First-principles data

Compound	Space group	System	Theory	Remark	Result
MnPt2Al8	Immm, no. 71	-	DFT-r2SCAN	-	Vzz(Mn) -1.27 ×10²¹ V/m²; absolute value of the nuclear quadrupole coupling constant of manganese 10.1 MHz; highest zero-field quadrupole resonance frequency of the Mn nuclei 2.89 MHz
ZrOsSi	Pnma, no. 62	-	DFT-r2SCAN	-	ρ 10.58 g/cm³; E_hull (compound itself excluded from the hull) 5 meV per atom; cohesive energy 7.07 eV per atom; total DOS at the Fermi energy 0.13 per eV per atom
La3Ni7Rh2	R-3m, no. 166	-	DFT-r2SCAN	-	shortest Ni–Ni distance 2.51 Å; shortest Ni–Rh bond length 2.53 Å; shortest La–Ni bond length 2.89 Å; shortest La–Rh bond length 2.92 Å
Sr5Zr2Ti2NbN10	P4, no. 75	wavelength: 1550, thickness: 10	r2SCAN+rVV10	-	CIELAB a* 1; b* component in CIE L*a*b* color space -9; metric chroma (C*) 9; solar-weighted absorptance of a planar surface 77 %; visible light transmittance of a film 10 nm thick 86 %; photon-energy span of the hyperbolic band 0.42 eV
BiTa7O19	P-6c2, no. 188	tantalum interstitial (Ta_i)	r2SCAN with HSE06 band edges	further charges may be stable	300 K emission peak width (FWHM) for capture of a VBM hole by the +4 charge state 0.69 eV
InAl3Sb4	P-43m, no. 215	-	r2SCAN+rVV10	-	shear elastic modulus 29.2 GPa; modulus of elasticity in tension 74.4 GPa; Poisson's ratio σ 0.27; ρ 4.66 g/cm³; bulk modulus 54.4 GPa; universal anisotropy index A^U 0.50
Ti8Al4CO3	P-3m1, no. 164	(10-10) surface, 2 Al (out of Ti4Al2) termination above 4 Ti (out of Ti4Al2) and CO3	DFT-r2SCAN	-	half the trace of the surface stress tensor (tensile positive) 1.4 N/m
Cu2InTe2S	Cc, no. 9	-	r2SCAN+rVV10	-	single-crystal elastic constant C44 13.7 GPa; single-crystal elastic constant C55 17.0 GPa; single-crystal elastic constant C66 20.9 GPa; single-crystal elastic constant C15 7.3 GPa; single-crystal elastic constant C25 -7.1 GPa; single-crystal elastic constant C35 0.4 GPa